Simulation summary

orthorhombic Bi4S2SeTe3 (space group No. 44) by MACE-MPA-0 (machine-learned potential) => volume of the conventional unit cell 618.3 Å³, number of formula units Z 2
orthorhombic Tl2KNaBr4 (space group No. 65) by r2SCAN => volume of the conventional unit cell 555.3 Å³, number of formula units Z 2, volume per atom 34.71 Å³